First-principles data

[DFT (PBEsol)] AuGaSeTe [Cc]: unit-cell volume = 427.3 Å³, number of formula units Z = 4
[DFT (PBE)] laffittite (HgAgAsS3): unit-cell volume (Z = 4) = 566.6 Å³, volume per atom = 23.61 Å³
[DFT (PBEsol)] TiKO6I [P312]: unit-cell volume (9 atoms) = 137.4 Å³
[MACE-MPA-0 (machine-learned potential)] RuRh [P-3m1]: unit-cell volume (Z = 4) = 111.7 Å³, volume per atom = 13.96 Å³
[DFT (PBEsol)] Fe5Co [P-3m1]: unit-cell volume = 65.86 Å³, number of atoms in the cell = 6, volume per atom = 10.98 Å³
[DFT (r2SCAN)] Cr5B6 [Cmmm]: unit-cell volume (Z = 2) = 178.6 Å³
[r²SCAN+U] MoFe3Li4O8 [C222]: unit-cell volume (Z = 2) = 295.4 Å³, volume per atom = 9.230 Å³
[revTPSS] zinc-blende NbN: unit-cell volume (Z = 4) = 109.1 Å³, volume per atom = 13.64 Å³